{"formula": "AlO6Sc2Y", "sg": "P-6m2", "xc": "DFT-PBEsol", "cell volume V [Å³]": 121.8, "number of atoms in the cell": 10}